trigonal Rb2W3O9(TeO3) (P31c)
functional: r2SCAN meta-GGA
excess energy of the non-polar reference phase over the polar crystal: 90.4 meV atom⁻¹

iseite (Mn2Mo3O8)
functional: r²SCAN+U
excess energy of the non-polar reference phase over the polar crystal: 257 meV atom⁻¹